Calculated properties

hexagonal Ni6BSi2 (P-62m, No. 189) by GGA-PBE → cell volume (Z = 1) 93.07 Å³
tetragonal Tl3PbCl5 (P41, No. 76) by r2SCAN+rVV10 → cell volume (36 atoms) 1027 Å³
Ti2Ru3Al3 (P-4m2) by GGA-PBE → cell volume (Z = 1) 117.0 Å³
tetragonal ZnSiSb2 (I-42d, No. 122) by LDA → cell volume (Z = 4) 424.9 Å³, volume per atom 26.56 Å³